Calculated properties

PuPt3 in Pm-3m
functional: r²SCAN+SOC
computed electronic band gap: 0.00 eV
expt.: band gap 0 eV (AuCu3 type, metallic, no gap)

InGa₂P₂Sb in Imm2, orthorhombic, -1.5% [010] uniaxial strain
functional: PBEsol+D3(BJ)
remark: doubtful: the gap is so narrow that the bands may be crossed or inverted
computed electronic band gap: 0.12 eV

monoclinic MnSb₂S₄
functional: HSE06 hybrid DFT
computed electronic band gap: 1.82 eV
expt.: MnSb2S4 (phase not stated): band gap 1.0 eV (600 to 750 K, thermal gap, electrical conductivity)

K2Na2Eu4Ta2O13 in C2/c
functional: HSE06 hybrid DFT
computed electronic band gap: 3.24 eV